CaMgGe (calcium magnesium germanide) (No. 62) by r²SCAN+rVV10 -> mh* along the heaviest direction 0.90 m₀, splitting between the top two valence bands at the VBM 0.11 eV, minimum CB to CB+1 separation ΔE_min around the CBM 0.00 eV, minimum energy spacing between the highest and second-highest valence bands near the band edge 0.06 eV, heavier-carrier mean m* 0.56 m₀, electron–hole directional contrast 18.6
half-Heusler LiZnN by r2SCAN meta-GGA -> mh* along the heaviest direction 0.87 m₀, splitting between the top two valence bands at the VBM 0.00 eV, minimum vertical separation between the two lowest conduction bands near the CBM 5.00 eV, minimum energy spacing between the highest and second-highest valence bands near the band edge 0.00 eV
Cs2PdI6 (cesium palladium iodide) (No. 139) by r²SCAN+rVV10 -> mh* along the heaviest direction 1.46 m₀, splitting between the top two valence bands at the VBM 0.00 eV, minimum CB to CB+1 separation ΔE_min around the CBM 0.83 eV, minimum energy spacing between the highest and second-highest valence bands near the band edge 0.00 eV, maximum electron or hole effective mass over all directions 1.46 m₀, maximum DOS mass md* of the two carrier types 3.18 m₀
tetragonal perovskite PbTiO3 by a calculation of effective masses (r²SCAN on HSE06's structure, without spin-orbit coupling) -> mh* along the heaviest direction 1.03 m₀, splitting between the top two valence bands at the VBM 2.45 eV, minimum CB to CB+1 separation ΔE_min around the CBM 0.88 eV, minimum energy spacing between the highest and second-highest valence bands near the band edge 2.17 eV
MoSBr (No. 216) by r²SCAN+rVV10 -> mh* along the heaviest direction 12.809 m₀, splitting between the top two valence bands at the VBM 0.00 eV, limited electron density-of-states effective mass 1.58 m₀
BaBe2N2 (I4/mcm) by r2SCAN meta-GGA -> mh* along the heaviest direction 37.65 m₀, splitting between the top two valence bands at the VBM 0.50 eV, minimum vertical separation between the two lowest conduction bands near the CBM 0.98 eV, minimum energy spacing between the highest and second-highest valence bands near the band edge 0.04 eV, absolute CBM offset between spin channels 0.00 eV, splitting between the spin-up and spin-down valence band maxima 0.00 eV
Mg2Mn3Se3S2 (I4/mmm) by r2SCAN meta-GGA (remark: or more) -> mh* along the heaviest direction 50 m₀
TlBiMo2O8 (thallium bismuth molybdenum oxide) (No. 49) by r2SCAN meta-GGA -> mh* along the heaviest direction 14.98 m₀, splitting between the top two valence bands at the VBM 0.27 eV, minimum CB to CB+1 separation ΔE_min around the CBM 0.11 eV, minimum energy spacing between the highest and second-highest valence bands near the band edge 0.17 eV, absolute CBM offset between spin channels 0.00 eV, splitting between the spin-up and spin-down valence band maxima 0.00 eV
NaSrP (P-62m) by r2SCAN meta-GGA -> mh* along the heaviest direction 1.69 m₀, splitting between the top two valence bands at the VBM 0.23 eV, minimum CB to CB+1 separation ΔE_min around the CBM 0.14 eV, minimum energy spacing between the highest and second-highest valence bands near the band edge 0.15 eV, absolute CBM offset between spin channels 0.00 eV, splitting between the spin-up and spin-down valence band maxima 0.00 eV
InTeCl (No. 58) by r²SCAN+rVV10 -> mh* along the heaviest direction 1.42 m₀, splitting between the top two valence bands at the VBM 0.02 eV, minimum CB to CB+1 separation ΔE_min around the CBM 0.36 eV, minimum energy spacing between the highest and second-highest valence bands near the band edge 0.00 eV, absolute CBM offset between spin channels 0.00 eV, splitting between the spin-up and spin-down valence band maxima 0.00 eV
Li2PbO3 (lithium lead oxide) (No. 15) by r2SCAN meta-GGA -> mh* along the heaviest direction 4.887 m₀, splitting between the top two valence bands at the VBM 0.17 eV
TlAu3S2 (thallium gold sulfide) (No. 164) by r²SCAN+rVV10 -> mh* along the heaviest direction 0.88 m₀, splitting between the top two valence bands at the VBM 0.00 eV, minimum CB to CB+1 separation ΔE_min around the CBM 1.85 eV, minimum energy spacing between the highest and second-highest valence bands near the band edge 0.00 eV
KLiZnS2 (potassium lithium zinc sulfide) (No. 119) by r2SCAN meta-GGA -> mh* along the heaviest direction 2.26 m₀, splitting between the top two valence bands at the VBM 0.39 eV, minimum vertical separation between the two lowest conduction bands near the CBM 1.13 eV, minimum energy spacing between the highest and second-highest valence bands near the band edge 0.00 eV, absolute CBM offset between spin channels 0.00 eV, splitting between the spin-up and spin-down valence band maxima 0.00 eV
LuAuO2 (lutetium gold oxide) (No. 166) by r2SCAN meta-GGA -> mh* along the heaviest direction 2.39 m₀, splitting between the top two valence bands at the VBM 0.84 eV, minimum CB to CB+1 separation ΔE_min around the CBM 2.86 eV, minimum energy spacing between the highest and second-highest valence bands near the band edge 0.74 eV
RbPbBr3 (rubidium lead bromide) (No. 63) by r²SCAN+rVV10 -> mh* along the heaviest direction 1.08 m₀, splitting between the top two valence bands at the VBM 0.52 eV, minimum CB to CB+1 separation ΔE_min around the CBM 0.00 eV, minimum energy spacing between the highest and second-highest valence bands near the band edge 0.39 eV
SnAsPS (No. 31) by r²SCAN+rVV10 -> mh* along the heaviest direction 1.75 m₀, splitting between the top two valence bands at the VBM 0.59 eV, minimum CB to CB+1 separation ΔE_min around the CBM 0.48 eV, minimum energy spacing between the highest and second-highest valence bands near the band edge 0.21 eV, lightest in-plane electron effective mass 0.25 m₀, in-plane electron effective mass anisotropy ratio (max/min) 1.5
AgSbS2 (No. 43) by r²SCAN+rVV10 -> mh* along the heaviest direction 0.29 m₀, splitting between the top two valence bands at the VBM 0.42 eV, minimum CB to CB+1 separation ΔE_min around the CBM 0.00 eV, minimum energy spacing between the highest and second-highest valence bands near the band edge 0.14 eV, heavier-carrier mean m* 0.38 m₀
SrSnS3 (strontium tin sulfide) (No. 62) by r2SCAN meta-GGA -> mh* along the heaviest direction 32.41 m₀, splitting between the top two valence bands at the VBM 0.04 eV, minimum CB to CB+1 separation ΔE_min around the CBM 0.00 eV, minimum energy spacing between the highest and second-highest valence bands near the band edge 0.00 eV, absolute CBM offset between spin channels 0.00 eV, splitting between the spin-up and spin-down valence band maxima 0.00 eV
BaNb2O4 (Pbcm) by r2SCAN meta-GGA -> mh* along the heaviest direction 0.63 m₀, splitting between the top two valence bands at the VBM 0.56 eV, minimum CB to CB+1 separation ΔE_min around the CBM 0.00 eV, minimum energy spacing between the highest and second-highest valence bands near the band edge 0.37 eV, absolute CBM offset between spin channels 0.00 eV, splitting between the spin-up and spin-down valence band maxima 0.00 eV
KYSiS4 (P21) by r²SCAN+rVV10 -> mh* along the heaviest direction 9.27 m₀, splitting between the top two valence bands at the VBM 0.19 eV, minimum CB to CB+1 separation ΔE_min around the CBM 0.40 eV, minimum energy spacing between the highest and second-highest valence bands near the band edge 0.02 eV
LiPbSeBr (No. 129) by r2SCAN meta-GGA -> mh* along the heaviest direction 13.06 m₀, splitting between the top two valence bands at the VBM 0.51 eV, minimum CB to CB+1 separation ΔE_min around the CBM 0.00 eV, minimum energy spacing between the highest and second-highest valence bands near the band edge 0.11 eV, mean m* of the heavier charge carrier (r²SCAN) 0.25 m₀
paraelectric SbSI by r²SCAN+rVV10 -> mh* along the heaviest direction 1.61 m₀, splitting between the top two valence bands at the VBM 0.00 eV, minimum CB to CB+1 separation ΔE_min around the CBM 0.00 eV, minimum energy spacing between the highest and second-highest valence bands near the band edge 0.00 eV, heavier-carrier mean m* 0.99 m₀
2H-LiNbS2 (P63/mmc) by r²SCAN+rVV10 -> mh* along the heaviest direction 0.63 m₀, splitting between the top two valence bands at the VBM 1.01 eV, minimum CB to CB+1 separation ΔE_min around the CBM 0.48 eV, smallest direct gap between the top two valence bands near the band edge 0.67 eV
Bi3SbBrCl3 (No. 12) by r²SCAN+rVV10 -> mh* along the heaviest direction 13.82 m₀, splitting between the top two valence bands at the VBM 0.13 eV, minimum CB to CB+1 separation ΔE_min around the CBM 0.05 eV, minimum energy spacing between the highest and second-highest valence bands near the band edge 0.10 eV, heavier-carrier mean m* 0.72 m₀, electron–hole directional contrast 10.3
In4N2S3 (No. 12) by r²SCAN+rVV10 -> mh* along the heaviest direction 28.12 m₀, splitting between the top two valence bands at the VBM 0.29 eV, minimum CB to CB+1 separation ΔE_min around the CBM 1.91 eV, minimum energy spacing between the highest and second-highest valence bands near the band edge 0.21 eV, limited electron density-of-states effective mass 0.12 m₀
ZrBr2 (zirconium bromide) (No. 160) by r2SCAN meta-GGA (remark: or more) -> mh* along the heaviest direction 50 m₀
Zn4P2Se (P42/nmc) by r2SCAN meta-GGA -> mh* along the heaviest direction 0.88 m₀, splitting between the top two valence bands at the VBM 0.00 eV, minimum CB to CB+1 separation ΔE_min around the CBM 0.00 eV, minimum energy spacing between the highest and second-highest valence bands near the band edge 0.00 eV, heavier-carrier mean m* 0.61 m₀
In3VSe4 (indium vanadium selenide) (No. 217) by DFT (PBE) -> mh* along the heaviest direction 1.62 m₀, DOS effective mass md* for holes 5.17 m₀, splitting between the top two valence bands at the VBM 0.32 eV, minimum energy spacing between the highest and second-highest valence bands near the band edge 0.08 eV, n-type Nv*K* 5.2
TlLuSe2 (thallium lutetium selenide) (No. 166) by r²SCAN+rVV10 -> mh* along the heaviest direction 0.48 m₀, splitting between the top two valence bands at the VBM 1.05 eV, minimum CB to CB+1 separation ΔE_min around the CBM 0.25 eV, minimum energy spacing between the highest and second-highest valence bands near the band edge 0.95 eV, absolute CBM offset between spin channels 0.00 eV, splitting between the spin-up and spin-down valence band maxima 0.00 eV
Sr3Cd6Sb4P2 (C2/m) by r²SCAN+rVV10 -> mh* along the heaviest direction 1.21 m₀, splitting between the top two valence bands at the VBM 0.06 eV, minimum CB to CB+1 separation ΔE_min around the CBM 0.33 eV, minimum energy spacing between the highest and second-highest valence bands near the band edge 0.00 eV, heavier-carrier mean m* 0.36 m₀, electron–hole directional contrast 39.3
SnGeSe2 (Pmc21) by r²SCAN+rVV10 -> mh* along the heaviest direction 0.65 m₀, splitting between the top two valence bands at the VBM 0.37 eV, minimum CB to CB+1 separation ΔE_min around the CBM 0.31 eV, minimum energy spacing between the highest and second-highest valence bands near the band edge 0.09 eV, absolute CBM offset between spin channels 0.00 eV, splitting between the spin-up and spin-down valence band maxima 0.00 eV
KBiTe2 (potassium bismuth telluride) (No. 166) by r2SCAN meta-GGA -> mh* along the heaviest direction 20.957 m₀, splitting between the top two valence bands at the VBM 0.49 eV, n-type Nv*K* 1.8